Computed values

Within r2SCAN, Zn₂AuAlS₄ in C2, monoclinic is found to have a formation energy of -0.84 eV/atom.

Within PET-OMat-S (machine-learned potential), MnFe₃Ni₂Ge₂ in Fmmm, orthorhombic is found to have a formation energy of -0.15 eV/atom.

Within PET-OMat-S (machine-learned potential), TiIr₂In in P4/mmm, tetragonal is found to have a formation energy of -0.46 eV/atom.

Ca₂Cu₃Mn₃Ti₂Tc₆O₂₄ in P2, monoclinic was studied in r2SCAN+U, where its formation energy equals -2.06 eV/atom.

Within PBEsol, U₃O₈ in P3̄1m, trigonal is found to have a formation energy of -2.94 eV/atom. As measured, U3O8 (α, orthorhombic, Amm2) has a formation enthalpy of -853.5 kcal/mol, or -3.365 eV/atom.

Within r2SCAN, LuCd₂ in P6/mmm, hexagonal is found to have a formation energy of -0.29 eV/atom.

CrNbWN₃ in P3m1, trigonal was studied in RPA@r2SCAN (remark: not the ground state; doubtful), where its formation energy equals -0.59 eV/atom.

Within SevenNet-l3i5 (machine-learned potential), SrScAg₂Ga₂ in P3̄m1, trigonal is found to have a formation energy of -0.42 eV/atom.

Within r2SCAN, ZrVGa in Pnma, orthorhombic is found to have a formation energy of -0.46 eV/atom.

Within r2SCAN-L, Ag2B in Immm is found to have a formation energy of 0.81 eV/atom.

SrFeNiAs2 in I-4m2 was studied in r2SCAN, where its formation energy equals -0.69 eV/atom.

Mg₂CdV₂O₈ in P2₁/c, monoclinic was studied in r2SCAN, where its formation energy equals -2.54 eV/atom.

LaRh₂Pt in R3̄m, rhombohedral was studied in r2SCAN, where its formation energy equals -0.75 eV/atom.

Within HSE06, NiPt₂AgCu₄ in Pmm2, orthorhombic is found to have a formation energy of -0.03 eV/atom.

Within r2SCAN+rVV10, Bi4Po2O9Br2 in P4mm is found to have a formation energy of -1.25 eV/atom.

Cs₄AuSb in C2/c, monoclinic was studied in r2SCAN, where its formation energy equals -0.46 eV/atom.